First-principles data

- BaCoP (space group #14): DFT-r2SCAN volume of the unit cell 282.8 Å³, number of formula units Z 4, volume per atom 23.57 Å³
- Al5P4Sb (space group Cm): DFT-HSE06 volume of the unit cell 440.5 Å³, number of atoms in the cell 20